Computed values

Calculations on a vacancy–tungsten defect pair (V_Ga–W_In) in InGaZnO₄ (IGZO) (space group #10) (an ordered alloy) with PBE0 (remark: W_In–v_Ga(0) can rearrange into a lower defect; W_In–v_Ga can rearrange into a lower defect) yield a (0/+) CTL above the VBM of 1.31 eV and an acceptor ionization energy (−/0) of 3.28 eV.

With r²SCAN with HSE06 band edges, we obtain for Al on Ge's site in CaGeO3 perovskite (space group Pnma) an acceptor ionization energy (−/0) of 0.87 eV and a (−/0) CTL below the CBM of 3.01 eV.

Calculations on Tm on Cu's site in Cu2HfTe2S (space group C2/m) (site 4i at 0.05 0 0.14) with r²SCAN with HSE06 band edges (remark: 4f levels left out) yield a (+/2+) CTL above the VBM of 0.29 eV, a (+/2+) CTL below the CBM of 0.11 eV, a (0/+) CTL above the VBM of 0.38 eV and a donor ionization energy (0/+) of 0.03 eV.

With HSE06 hybrid DFT, we obtain for a hydrogen-for-oxygen substitution (H_O) in amorphous Y₂O₃ (mean over sites) (remark: this method failed its lab check; a learned potential made the glass) a (0/+) CTL above the VBM of 4.53 eV, a donor ionization energy (0/+) of 0.66 eV, an acceptor ionization energy (−/0) of 4.74 eV and a (−/0) CTL below the CBM of 0.46 eV.

Calculations on an interstitial hydrogen atom (Hᵢ) in CaCuN (space group #131) with HSE06 hybrid DFT yield a (−/+) CTL above the VBM of 1.12 eV and a (−/+) CTL below the CBM of 0.26 eV.

Calculations on a magnesium-for-yttrium substitution (Mg_Y) in M-yttrium tantalate with HSE06 hybrid DFT (remark: further charges may be stable) yield a (−/3+) CTL above the VBM of 0.98 eV and a (−/3+) CTL below the CBM of 4.73 eV.

With HSE06 hybrid DFT, we obtain for a carbon-for-oxygen substitution (C_O) in B₂Ba₄N₄O (space group #64) a (3+/4+) CTL above the VBM of 1.29 eV, a (3+/4+) CTL below the CBM of 2.72 eV, an acceptor ionization energy (−/0) of 2.45 eV, a (−/0) CTL below the CBM of 1.55 eV, a (2−/−) CTL above the VBM of 3.27 eV and a (2−/−) CTL below the CBM of 0.74 eV.

Calculations on a chlorine-for-oxygen substitution (Cl_O) in tetragonal barium tungstate with HSE06 hybrid DFT yield a (0/+) CTL above the VBM of 3.90 eV, a donor ionization energy (0/+) of 2.42 eV, an acceptor ionization energy (−/0) of 5.37 eV and a (−/0) CTL below the CBM of 0.94 eV.

With HSE06 hybrid DFT, we obtain for a tantalum-for-aluminum substitution (Ta_Al) in YAG (YAG) (space group #230) (site 16a at 0 0 0) a (+/2+) CTL above the VBM of 4.56 eV, a (+/2+) CTL below the CBM of 1.75 eV, a (0/+) CTL above the VBM of 5.55 eV, a donor ionization energy (0/+) of 0.76 eV, an acceptor ionization energy (−/0) of 5.82 eV and a (−/0) CTL below the CBM of 0.48 eV.

With r²SCAN with HSE06 band edges, we obtain for a nitrogen-for-oxygen substitution (N_O) in O₉P₂Te₂ (space group #9) (site 4a at 0.48 0.11 0.39) an acceptor ionization energy (−/0) of 1.80 eV and a (−/0) CTL below the CBM of 3.27 eV.

With r²SCAN with HSE06 band edges, we obtain for a silver-on-gallium antisite (Ag_Ga) in chalcopyrite silver gallium selenide (remark: further charges may be stable) a (2−/−) CTL above the VBM of 1.05 eV and a (2−/−) CTL below the CBM of 0.35 eV.

With r2SCAN meta-GGA, we obtain for Y on La's site in amorphous La2Hf2O7 (mean over sites) (remark: the same calculation in HSE06 failed its lab check; a learned potential made the glass) a (0/+) CTL above the VBM of 0.15 eV and an acceptor ionization energy (−/0) of 3.91 eV.

With PBE0, we obtain for a lithium–indium defect pair (Liᵢ–In_Hf) in monoclinic hafnium oxide (space group #14) (remark: some electrons of In_Hf–Li_i(-2) may be the host's own) a (2−/0) CTL above the VBM of 5.93 eV.

With HSE06 hybrid DFT, we obtain for a lithium-for-zinc substitution (Li_Zn) in As₄Ga₄SZn (space group #160) an acceptor ionization energy (−/0) of 0.04 eV and a (−/0) CTL below the CBM of 1.39 eV.

With HSE06 hybrid DFT, we obtain for interstitial Li in rock-salt MgS (space group Fm-3m) a (0/+) CTL above the VBM of 3.78 eV and a donor ionization energy (0/+) of 0.02 eV.

Calculations on N on O's site in SnGe3O8 (space group Immm) (site 4j at 0.5 0 0.31) with HSE06 hybrid DFT yield an acceptor ionization energy (−/0) of 2.17 eV and a (−/0) CTL below the CBM of 1.13 eV.

Calculations on a sulfur-on-antimony antisite (S_Sb) in Sb₂S₃ (antimony trisulfide) (space group #12) (site 4i at 0.13 0 0.49) with DD-RSH-CAM yield a (−/+) CTL above the VBM of 0.75 eV and a (−/+) CTL below the CBM of 1.00 eV.

Calculations on Se vacancy in RhPSe (space group P213) with r²SCAN with HSE06 band edges (remark: further charges may be stable) yield a (+/2+) CTL above the VBM of 0.58 eV, a (+/2+) CTL below the CBM of 1.27 eV, a (0/+) CTL above the VBM of 0.75 eV, a donor ionization energy (0/+) of 1.10 eV, an acceptor ionization energy (−/0) of 1.49 eV and a (−/0) CTL below the CBM of 0.36 eV.

With HSE06 hybrid DFT, we obtain for interstitial gold (Auᵢ) in Au₂O₁₀Se₃ (space group #36) (remark: further charges may be stable) a (+/2+) CTL above the VBM of 0.46 eV and a (+/2+) CTL below the CBM of 2.20 eV.

With r²SCAN with HSE06 band edges, we obtain for N on O's site in Mg3Nb2O8 (space group Cmce) (site 8f at 0 0.0 0.24) a (0/+) CTL above the VBM of 1.32 eV, a donor ionization energy (0/+) of 4.79 eV, an acceptor ionization energy (−/0) of 2.31 eV and a (−/0) CTL below the CBM of 3.80 eV.

Calculations on an arsenic-for-nitrogen substitution (As_N) in AlN (aluminum nitride) with r2SCAN meta-GGA (remark: As_N can rearrange into a lower defect) yield a (2+/3+) CTL above the VBM of -0.38 eV, a (+/2+) CTL above the VBM of 0.15 eV and a (0/+) CTL above the VBM of 0.76 eV.

Calculations on a sulfur-for-fluorine substitution (S_F) in F₂OPt (space group #29) (site 4a at 0.16 0.73 0.17) with HSE06 hybrid DFT yield a (0/+) CTL above the VBM of 0.61 eV and a donor ionization energy (0/+) of 1.80 eV.

Calculations on C on O's site in baddeleyite-type TiO2 (space group P21/c) (site 4e at 0.05 0.74 0.54) with DD-RSH-CAM yield a (2−/0) CTL above the VBM of 2.98 eV and a (2−/0) CTL below the CBM of 1.48 eV.

Calculations on a missing silver atom (V_Ag) in AgBHg₂S₄ (space group #31) with HSE06 hybrid DFT (remark: further charges may be stable) yield a (+/3+) CTL above the VBM of 0.30 eV, a (+/3+) CTL below the CBM of 1.34 eV, a (−/+) CTL above the VBM of 0.34 eV and a (−/+) CTL below the CBM of 1.30 eV.